Computed values

At the r2SCAN+U level, monoclinic Li$_{2}$MnS$_{2}$O$_{8}$ in P2$_{1}$/c (temperature: 300 K) shows a constant-volume volumetric heat capacity ρc_v of 2.25 MJ/(m³ K).